Simulation summary

Bi2TiZr6 (#189) | r2SCAN | Zr-4d N(EF) per eV per Zr atom: 0.59 | Ti-3d N(EF) per eV per Ti atom: 0.67 | Bi-6s N(EF) per eV per Bi atom: 0.003 | Bi-6p N(EF) per eV per Bi atom: 0.063
GaCuSrSi2 (#119) | r2SCAN | Sr-4d N(EF) per eV per Sr atom: 0.11 | Cu-3d N(EF) per eV per Cu atom: 0.060 | Ga-4s N(EF) per eV per Ga atom: 0.077 | Ga-4p N(EF) per eV per Ga atom: 0.076 | Si-3p N(EF) per eV per Si atom: 0.16
La4YSe7 (Cm) | r²SCAN+rVV10 | La-5d N(EF) per eV per La atom: 0.28 | La-4f N(EF) per eV per La atom: 0.053 | Y-4d N(EF) per eV per Y atom: 0.27 | Se-4p N(EF) per eV per Se atom: 0.018
WNb3Se8 (#8) | r²SCAN+rVV10 | Nb-4d N(EF) per eV per Nb atom: 0.34 | W-5d N(EF) per eV per W atom: 0.38 | Se-4p N(EF) per eV per Se atom: 0.047
Zn2EuSi2O7 (#63) | r2SCAN | Eu-5d N(EF) per eV per Eu atom: 0.002 | Eu-4f N(EF) per eV per Eu atom: 0.89 | Zn-3d N(EF) per eV per Zn atom: 0.00 | Si-3p N(EF) per eV per Si atom: 0.00 | O-2p N(EF) per eV per O atom: 0.001
La6GeSb5 (#12) | r²SCAN+rVV10 | La-5d N(EF) per eV per La atom: 0.28 | La-4f N(EF) per eV per La atom: 0.092 | Ge-4s N(EF) per eV per Ge atom: 0.002 | Ge-4p N(EF) per eV per Ge atom: 1.79 | Sb-5s N(EF) per eV per Sb atom: 0.003 | Sb-5p N(EF) per eV per Sb atom: 0.42
Ni5Co4 (#139) | r2SCAN | Co-3d N(EF) per eV per Co atom: 0.99 | Ni-3d N(EF) per eV per Ni atom: 0.72
MnPtGe (P-6m2) | r2SCAN | Mn-3d N(EF) per eV per Mn atom: 0.38 | Pt-5d N(EF) per eV per Pt atom: 0.18 | Ge-4s N(EF) per eV per Ge atom: 0.048 | Ge-4p N(EF) per eV per Ge atom: 0.28
Cr3NiPt12 (P4/mmm) | r2SCAN | Cr-3d N(EF) per eV per Cr atom: 1.24 | Ni-3d N(EF) per eV per Ni atom: 1.84 | Pt-5d N(EF) per eV per Pt atom: 1.07
YAu2Ga2 (I4/mmm) | r2SCAN | Y-4d N(EF) per eV per Y atom: 0.82 | Au-5d N(EF) per eV per Au atom: 0.12 | Ga-4s N(EF) per eV per Ga atom: 0.053 | Ga-4p N(EF) per eV per Ga atom: 0.35
SrHfBi3 (Pbcm) | r²SCAN+rVV10 | Sr-4d N(EF) per eV per Sr atom: 0.33 | Hf-5d N(EF) per eV per Hf atom: 0.81 | Bi-6s N(EF) per eV per Bi atom: 0.027 | Bi-6p N(EF) per eV per Bi atom: 0.41
Na4ScNp3N8 (C2/m) | r2SCAN | Sc-3d N(EF) per eV per Sc atom: 0.006 | Np-6d N(EF) per eV per Np atom: 0.014 | Np-5f N(EF) per eV per Np atom: 0.15 | N-2p N(EF) per eV per N atom: 0.008